DFT results

Al2Sc3Zn in P4/mmm, tetragonal by PET-MAD-S 1.6 (machine-learned potential) => unit cell volume 114.0 Å³, number of formula units Z 1
Hg2STe3Zn2 in Cm, monoclinic by PBEsol => cell volume V (16 atoms) 461.1 Å³
ZnTiN2 in Pna21 by PBEsol => cell volume V 189.4 Å³, number of atoms in the cell 16
Sc2BiAs in P63/mmc by r2SCAN => volume of the conventional unit cell 190.0 Å³, number of atoms in the cell 8, volume per atom 23.75 Å³
AuIn in P3m1, trigonal by PBE => volume of the unit cell 278.2 Å³, number of formula units Z 6
Hf5In2 in C2/m by r2SCAN => unit cell volume (Z = 2) 308.1 Å³
BiGeRbS4 in P21/c, monoclinic by r²SCAN+D4 => volume of the unit cell 765.5 Å³, number of formula units Z 4
F4FeRb in I41/a, tetragonal by r²SCAN+U => cell volume V (Z = 4) 424.3 Å³, volume per atom 17.68 Å³
In2Ni3Sn in P6/mmm, hexagonal by r²SCAN+SOC => conventional cell volume (6 atoms) 101.8 Å³
Al4CoMnNi4 in P4mm, tetragonal by PBE => cell volume 120.7 Å³, number of formula units Z 1
Ge4LaPt4Y in P4mm, tetragonal by PBE => cell volume V (Z = 1) 195.4 Å³
Ru2CoNiAl4 in R-3m by PBEsol => volume of the conventional unit cell (hexagonal axes) 297.7 Å³, number of formula units Z 3
LiS in P63/mmc by PBEsol => volume of the unit cell (8 atoms) 126.5 Å³, volume per atom 15.81 Å³
As3Mn2Na2O11 in P1, triclinic by r²SCAN+U => unit cell volume (18 atoms) 246.2 Å³, volume per atom 13.68 Å³
Lu6Zr13N20 in I4/m by r2SCAN => cell volume (78 atoms) 981.2 Å³
MoSe2 in Pa-3, cubic by HISS => unit cell volume (12 atoms) 249.2 Å³, volume per atom 20.77 Å³